Simulation summary

Q: What does r2SCAN+rVV10 give for Ba2ThI8 in C2/m?
A: The 5p orbital population per Ba atom (occupied states) is 6.0, the band center ε_5p − E_VBM of occupied Ba states is -12.49 eV, the 6d orbital population per Th atom (occupied states) is 2.3, the 5f orbital population per Th atom (occupied states) is 0.7, the band center ε_5f − E_VBM of occupied Th states is -1.19 eV and the 5p orbital population per I atom (occupied states) is 5.5.

Q: What does r2SCAN meta-GGA give for LaYRh2Ga2 in P-3m1?
A: The 4d orbital population per Rh atom (occupied states) is 8.4, the occupied Rh 4d band center relative to the Fermi level is -2.34 eV, the 4s orbital population per Ga atom (occupied states) is 1.2, the occupied Ga 4s band center relative to the Fermi level is -6.66 eV, the 4p orbital population per Ga atom (occupied states) is 2.1 and the occupied Ga 4p band center relative to the Fermi level is -2.45 eV.

Task: estimate the r2SCAN meta-GGA result for Ta6Mo5Fe in Immm.
Answer: 5d orbital population per Ta atom (occupied states) 3.9, occupied Ta 5d band center relative to the Fermi level -2.22 eV, 4d orbital population per Mo atom (occupied states) 5.4, occupied Mo 4d band center relative to the Fermi level -2.11 eV, 3d orbital population per Fe atom (occupied states) 6.8 and occupied Fe 3d band center relative to the Fermi level -1.94 eV

Task: estimate the r2SCAN+U result for Cs2Cu3MnF12 in R-3m.
Answer: 2p orbital population per F atom (occupied states) 5.7 and band center ε_2p − E_VBM of occupied F states -2.92 eV

Task: estimate the r2SCAN meta-GGA result for CuNiSbSe3 in P212121.
Answer: 5p orbital population per Sb atom (occupied states) 2.6, 4p orbital population per Se atom (occupied states) 4.6 and band center ε_4p − E_VBM of occupied Se states -3.65 eV

Q: What does r2SCAN meta-GGA give for BiMgMnO6 in P-1?
A: The 6s orbital population per Bi atom (occupied states) is 1.0, the band center ε_6s − E_VBM of occupied Bi states is -9.11 eV, the 6p orbital population per Bi atom (occupied states) is 1.0, the band center ε_6p − E_VBM of occupied Bi states is -4.41 eV, the 3d orbital population per Mn atom (occupied states) is 4.8 and the band center ε_3d − E_VBM of occupied Mn states is -3.23 eV.

Q: What does r2SCAN meta-GGA give for Y2Au3Al5 in Ibam?
A: The 4d orbital population per Y atom (occupied states) is 2.1, the occupied Y 4d band center relative to the Fermi level is -2.23 eV, the 5d orbital population per Au atom (occupied states) is 9.5, the occupied Au 5d band center relative to the Fermi level is -5.82 eV, the 3p orbital population per Al atom (occupied states) is 2.4 and the occupied Al 3p band center relative to the Fermi level is -3.41 eV.

Q: What does r2SCAN meta-GGA give for La4Sn2N in I4/mmm?
A: The 5p orbital population per Sn atom (occupied states) is 3.1, the occupied Sn 5p band center relative to the Fermi level is -1.68 eV, the 2p orbital population per N atom (occupied states) is 3.9 and the occupied N 2p band center relative to the Fermi level is -3.17 eV.

Q: What does r2SCAN meta-GGA give for Sc3Co2ZnIn3 in P-6?
A: The 5s orbital population per In atom (occupied states) is 1.2, the occupied In 5s band center relative to the Fermi level is -5.96 eV, the 5p orbital population per In atom (occupied states) is 2.6 and the occupied In 5p band center relative to the Fermi level is -2.62 eV.

Task: estimate the r2SCAN meta-GGA result for La(SeO3)Cl in Pnma.
Answer: 3p orbital population per Cl atom (occupied states) 5.5, band center ε_3p − E_VBM of occupied Cl states -1.00 eV, 2p orbital population per O atom (occupied states) 4.8 and band center ε_2p − E_VBM of occupied O states -2.14 eV

Q: What does r2SCAN meta-GGA give for Zr3Co2PtAl3 in P-62m?
A: The 4d orbital population per Zr atom (occupied states) is 3.1, the occupied Zr 4d band center relative to the Fermi level is -2.18 eV, the 3d orbital population per Co atom (occupied states) is 7.8, the occupied Co 3d band center relative to the Fermi level is -2.02 eV, the 5d orbital population per Pt atom (occupied states) is 9.0 and the occupied Pt 5d band center relative to the Fermi level is -4.44 eV.

Q: What does r2SCAN meta-GGA give for YPd5In2 in I4/mmm?
A: The 4d orbital population per Y atom (occupied states) is 1.9, the occupied Y 4d band center relative to the Fermi level is -2.74 eV, the 4d orbital population per Pd atom (occupied states) is 9.3, the occupied Pd 4d band center relative to the Fermi level is -2.96 eV, the 5s orbital population per In atom (occupied states) is 1.0 and the occupied In 5s band center relative to the Fermi level is -6.57 eV.

Task: estimate the r2SCAN meta-GGA result for Zr2TiFe4As4 in Pm.
Answer: 4d orbital population per Zr atom (occupied states) 3.3, occupied Zr 4d band center relative to the Fermi level -2.81 eV, 3d orbital population per Ti atom (occupied states) 3.0, occupied Ti 3d band center relative to the Fermi level -2.29 eV, 3d orbital population per Fe atom (occupied states) 6.7 and occupied Fe 3d band center relative to the Fermi level -2.82 eV

Q: What does r2SCAN meta-GGA give for TmAgSn in P-62m?
A: The 5p orbital population per Sn atom (occupied states) is 3.3 and the occupied Sn 5p band center relative to the Fermi level is -2.73 eV.

Task: estimate the r2SCAN meta-GGA result for La3Ni7B2 in R-3m.
Answer: 2p orbital population per B atom (occupied states) 2.7 and occupied B 2p band center relative to the Fermi level -4.20 eV

Q: What does r2SCAN meta-GGA give for RhPd2Bi4 in C2/m?
A: The 6p orbital population per Bi atom (occupied states) is 3.1 and the occupied Bi 6p band center relative to the Fermi level is -3.10 eV.